| Compound | Symmetry | Functional | Result |
|---|---|---|---|
| Al9Pd2Ba | P6/mmm, no. 191 | r2SCAN | field gradient Vzz (Pd) -3.62 ×10²¹ V/m²; field gradient's asymmetry (Pd) 0.00; quadrupole coupling size (Pd) 57.8 MHz; highest NQR line (Pd) 17.4 MHz |
| Ga3PtRh2Sc3 | P-62m, no. 189 | r2SCAN | field gradient Vzz (Sc) 1.04 ×10²¹ V/m²; field gradient's asymmetry (Sc) 0.56; quadrupole coupling size (Sc) 5.55 MHz; highest NQR line (Sc) 1.15 MHz; field gradient Vzz (Rh) 12.4 ×10²¹ V/m²; field gradient's asymmetry (Rh) 0.00 |
| Sc5CuAg4 | P4/mmm | r2SCAN | field gradient Vzz (Cu) 0.73 ×10²¹ V/m²; field gradient's asymmetry (Cu) 0.00; quadrupole coupling size (Cu) 3.86 MHz; highest NQR line (Cu) 1.93 MHz |
| BaCaMg2Ga2 | P-3m1 | r2SCAN | field gradient Vzz (Ga) 6.78 ×10²¹ V/m²; field gradient's asymmetry (Ga) 0.00; quadrupole coupling size (Ga) 28.0 MHz; highest NQR line (Ga) 14.0 MHz |
| Ga6FeTb4Ge6 | Im-3m, no. 229 | r2SCAN | field gradient Vzz (Fe) 0.00 ×10²¹ V/m²; field gradient Vzz (Ga) 5.96 ×10²¹ V/m²; field gradient's asymmetry (Ga) 0.00; quadrupole coupling size (Ga) 24.7 MHz; highest NQR line (Ga) 12.3 MHz; field gradient Vzz (Ge) 1.12 ×10²¹ V/m² |
| Fe5Si | Cmmm, no. 65 | r2SCAN | field gradient Vzz (Si) 1.37 ×10²¹ V/m²; field gradient's asymmetry (Si) 0.11 |
| SrRh6SiSb3 | P-6m2 | r2SCAN | field gradient Vzz (Sb) 11.7 ×10²¹ V/m²; field gradient's asymmetry (Sb) 0.68; quadrupole coupling size (Sb) 154 MHz; highest NQR line (Sb) 42.9 MHz |
| Rh2LaGeSb | P4/nmm, no. 129 | r2SCAN | field gradient Vzz (La) 1.57 ×10²¹ V/m²; field gradient's asymmetry (La) 0.00; quadrupole coupling size (La) 7.82 MHz; highest NQR line (La) 1.67 MHz; field gradient Vzz (Ge) -6.63 ×10²¹ V/m²; field gradient's asymmetry (Ge) 0.00 |
| Y2Ir4CuP3 | P-4m2 | r2SCAN | field gradient Vzz (Y) 2.40 ×10²¹ V/m²; field gradient's asymmetry (Y) 0.76; field gradient Vzz (Cu) -1.01 ×10²¹ V/m²; field gradient's asymmetry (Cu) 0.00; quadrupole coupling size (Cu) 5.39 MHz; highest NQR line (Cu) 2.69 MHz |
| Ni2CoFe | I4/mmm, no. 139 | r2SCAN | field gradient Vzz (Fe) 0.24 ×10²¹ V/m²; field gradient's asymmetry (Fe) 0.00; field gradient Vzz (Co) -2.50 ×10²¹ V/m²; field gradient's asymmetry (Co) 0.00; quadrupole coupling size (Co) 25.4 MHz; highest NQR line (Co) 5.45 MHz |
| Cr7Ba2O14 | R-3m, no. 166 | r2SCAN+U | field gradient Vzz (Ba) 0.02 ×10²¹ V/m² |
| In2PbNaBr5 | Cmc21, no. 36 | r2SCAN+rVV10 | field gradient Vzz (Na) -0.65 ×10²¹ V/m²; field gradient's asymmetry (Na) 0.37; quadrupole coupling size (Na) 1.64 MHz; highest NQR line (Na) 0.837 MHz; field gradient Vzz (Pb) 4.24 ×10²¹ V/m²; field gradient's asymmetry (Pb) 0.39 |